DFT results

Formula, Space group, Theory, Result
CoPdAg2In, No. 156, r2SCAN+rVV10, cell volume V (5 atoms) 89.61 Å³; volume per atom 17.92 Å³
antiperovskite La3AlN, No. 221, DFT (LDA), cell volume V 124.2 Å³; number of formula units Z 1; volume per atom 24.84 Å³
KPbNpCl6, P-31c, r2SCAN+U, cell volume V 618.8 Å³; number of formula units Z 2
SrInRhO4, No. 11, DFT-r2SCAN, unit cell volume 199.4 Å³; number of formula units Z 2